Simulation summary

r²SCAN+rVV10 gives IrY4Cl5 in C2/m, monoclinic a local magnetic moment on Ir of -0.04 Bohr magnetons. MACE-MPA-0 (machine-learned potential) gives SnSr4Te5 in R-3m, rhombohedral a polycrystalline shear modulus in the Voigt-Reuss-Hill approximation of 21.37 GPa, a Young's modulus (Voigt–Reuss–Hill average) of 53.39 GPa, an elastic modulus C11 of 63.53 GPa, an elastic modulus C12 of 19.00 GPa, an elastic modulus C13 of 25.39 GPa and an elastic modulus C33 of 53.31 GPa. r²SCAN+rVV10 predicts that C8H5FO4 in P21/m, monoclinic has a band gap pressure coefficient of -177 meV/GPa, a calculated band gap volume deformation potential of 2.11 eV, a calculated volume deformation potential of the minimum direct band gap of 2.16 eV and a B of 11.9 GPa. DFT-r2SCAN predicts that Sc2GeS in R-3m, rhombohedral has a volume of 19.5 Å3/atom. r²SCAN+rVV10 predicts that BiCa2 in I4/mmm, tetragonal has a K0 of 36 GPa. optB88-vdW gives CoMo in P4/mmm, tetragonal (on the lattice of MoIr) a lowest Γ-point phonon frequency excluding acoustic modes (imaginary reported as negative) of 97.25 cm⁻¹. Meep, on r²SCAN+rVV10 gives ZnSnBi2 in I-42d an ER of the wire-grid polarizer (WGP) at 193 nm of 9.0 dB and a wire-grid transmission for the passed polarisation at 193 nm of 26 %. r²SCAN with spin–orbit coupling predicts that n-type conduction in GaZnAgTe3 in Cm, monoclinic (remark: The undoped crystal's own electrons and holes change the coefficient by 10 μV/K or more up to 10¹⁸ per cm³ at 600 K and up to 10¹⁹ at 900 K, and the second set's often at heavier doping and lower temperature too. Those values hang on the gap, and on giving electrons and holes the same relaxation time. r2SCAN usually makes a gap too narrow. HSE06 gives these bands a gap of 0.83 eV) has a S (300 K, doping 1e+18 cm⁻³) of -233 uV/K, a S (300 K, doping 1e+19 cm⁻³) of -136 uV/K and a S (300 K, doping 1e+20 cm⁻³) of -69 uV/K.